[r2SCAN+U] Co2Mn3Cr3O16 [Cm]: formation enthalpy = -1.6 eV/atom
[DFT (LDA)] ScInBiO2 [I4mm], (001) in-plane biaxial strain of +2.4%: density of states within about 0.2 eV of the Fermi energy = 0.246 states/eV per atom
[DFT (r2SCAN)] V2Au [C2/m]: computed Eg = 0.0 eV
[DFT (r2SCAN)] Y2RuSn2 [C2/m]: interband contribution to ε2 at 0.5 eV = 34, interband contribution to ε2 at 0.75 eV = 26, interband contribution to ε2 at 1 eV = 29, interband contribution to ε2 at 1.25 eV = 25, interband contribution to ε2 at 1.5 eV = 22, interband contribution to ε2 at 2 eV = 17
[DFT-PBEsol] LaInGa [P3m1]: minimum optical phonon frequency ω_min at the Γ point (imaginary modes negative) = 65.87 1/cm
[DFT (r2SCAN)] Sc5AlSb2 [I4/mcm]: mean Bader basin volume V_Bader of Sc = 14.1 Å3, mean Bader basin volume V_Bader of Al = 30.0 Å3, mean Bader basin volume V_Bader of Sb = 38.7 Å3
[r2SCAN+U] MnScIrO6 [P-31c], temperature: 600 K (remark: metallic, and in good metals electrons carry most of the heat; the lattice part leaves out scattering by electrons, so may be too high): κL,a = 3.6 W/m-K, lattice thermal conductivity along the b axis = 3.6 W/m-K, LTC along the c-axis = 3.1 W/m-K
[DFT (r2SCAN)] enargite-type copper selenophosphate: C44 = 26.9 GPa, C55 = 27.1 GPa, C66 = 29.6 GPa
[DFT (r2SCAN)] Mg2Zn2SiN4 [Pbca]: mass per unit volume = 4.29 g cm⁻³, E_compound − E_competing phases = 52 meV/atom, cohesive energy (E_coh) = 4.11 eV/atom
[r2SCAN with HSE06 band edges] K2Zr(BO3)2 [R-3m], substitutional Al impurity at the Zr site (remark: further charges may be stable): number of singly occupied orbitals in the 0 charge state = 1, number of singly occupied orbitals in the -1 charge state = 0.00
[DFT (r2SCAN)] Co6HfZr2Si6 [I4/mmm], substitutional Bi impurity at the Si site (site 1 of 3), 16.7% Bi-doped: a = 3.744 Å, unit cell dimension c = 30.51 Å, average bond length at the dopant site (5 nearest neighbors) = 2.626 Å, change in average atomic volume = 7.921 %
[r2SCAN+rVV10] cubic RbI(100) deposited on cubic RbAu(100): separation work = 0.237 J m⁻², d_min (film–substrate) = 3.32 Å, interfacial dipole = -1.16 eV
[r2SCAN+rVV10] face-centered cubic Au(111) deposited on hexagonal Ho(0001): separation work = 3.88 J m⁻², d_min (film–substrate) = 2.83 Å, work function difference (Au minus Ho) = 1.82 eV
[r2SCAN+rVV10] Pd2Te3 [P-3m1]: frequency of the highest phonon mode = 174 1/cm, centroid of the phonon DOS = 111 1/cm, Debye temperature ΘD based on the mean phonon frequency ⟨ω⟩ = 213 K, max. phononic bandgap width = 0 1/cm, zero-point vibrational energy = 20.7 meV/atom, specific isochoric heat capacity cv at T = 298 K = 0.204 J g⁻¹ K⁻¹
[r2SCAN+rVV10] La2YAs3 [P-3m1]: interband transition threshold = 0.42 eV, total solar absorptance of an opaque surface = 64 %, visible light transmission (VLT) through a 10 nm film = 44 %, hyperbolic bandwidth = 0.00 eV, mean interband ε″ (800–2500 nm) = 9.0
[DFT (r2SCAN)] U4PdGa12 [Im-3m]: magnetic moment = 0.0 μ_B/atom